First-principles data

## Ag3Cu3Ta2Te8 (R3m), temperature: 600, bands: hse06, carriers: electrons, doping: 19
strained cells' levels (r2SCAN, without spin-orbit coupling) results
CBM deformation potential E<sub>def</sub>: 0.8 eV

## Cd<sub>4</sub>TeS<sub>3</sub> (I-42m, #121), temperature: 300, bands: hse06, carriers: electrons, doping: 19
strained cells' levels (r2SCAN, without spin-orbit coupling) results
CBM deformation potential E<sub>def</sub>: 3.9 eV